{"formula": "BaTiO3(100) (P4mm)/LaOF(001) (P4/nmm) interface, coincidence cell 4", "xc": "r²SCAN+rVV10", "ideal work of separation [J m-2]": 1.35, "shortest film–substrate distance [angstrom]": 1.99, "dipole-induced potential shift at the interface [eV]": -0.0242}
{"formula": "Bi2S3(100) (Pnma)/PoO2(110) (Fm-3m) interface", "xc": "r²SCAN+rVV10", "ideal work of separation [J m-2]": 0.47, "shortest film–substrate distance [angstrom]": 2.54, "dipole-induced potential shift at the interface [eV]": 0.93}
{"formula": "NbAs2(001) (C2/m)/SnS(100) (Pnma) interface", "xc": "r²SCAN+rVV10", "remark": "this method failed a lab check: work of separation", "ideal work of separation [J m-2]": 1.53}
{"formula": "Fm-3m Cu(111) on Pnma Cd2GeAs4(100), fit 4", "xc": "r²SCAN+rVV10", "remark": "this method failed a lab check: work of separation", "ideal work of separation [J m-2]": 1.70}
{"formula": "Pd(100) (Fm-3m)/TiPtGe(100) (F-43m) interface", "xc": "r²SCAN+rVV10", "remark": "this method failed a lab check: work of separation", "ideal work of separation [J m-2]": 3.89}
{"formula": "PtCoO2(01-12) (R-3m)/BiO2(11-1) (C2/c) interface", "xc": "r²SCAN+rVV10", "remark": "this method failed a lab check: work of separation", "ideal work of separation [J m-2]": 1.23}
{"formula": "InI(010) (Cmcm)/Ca3PN(100) (Pm-3m) interface", "xc": "r²SCAN+rVV10", "ideal work of separation [J m-2]": 0.958, "shortest film–substrate distance [angstrom]": 2.15, "dipole-induced potential shift at the interface [eV]": 1.29}
{"formula": "Al(110) (Fm-3m)/Li2ZrF6(10-10) (P-31m) interface", "xc": "r²SCAN+rVV10", "remark": "this method failed a lab check: work of separation", "ideal work of separation [J m-2]": 0.219}
{"formula": "Mg2V2O7(001) (P-1)/MnS(100) (Fm-3m) interface", "xc": "r²SCAN+rVV10", "ideal work of separation [J m-2]": 0.48, "shortest film–substrate distance [angstrom]": 2.08, "dipole-induced potential shift at the interface [eV]": -0.13}
{"formula": "Sr3SiO(100) (Pnma)/InP(110) (F-43m) interface", "xc": "r²SCAN+rVV10", "ideal work of separation [J m-2]": 1.32, "shortest film–substrate distance [angstrom]": 2.52}
{"formula": "Cd(0001) coating on Ti-terminated Ti2AlN(0001)", "xc": "r²SCAN+rVV10", "ideal work of separation [J m-2]": 2.99, "metal–substrate work of adhesion W_a (not exceeding 2σ_metal) [J m-2]": 0.92, "wetting angle [degrees]": 0, "interfacial spacing d [angstrom]": 2.41}
{"formula": "P63/mmc Os(0001) on Cmcm ZrSi2(021)", "xc": "r²SCAN+rVV10", "ideal work of separation [J m-2]": 4.66, "shortest film–substrate distance [angstrom]": 2.28, "contact potential difference Φ(Os) − Φ(ZrSi2) [eV]": 0.477}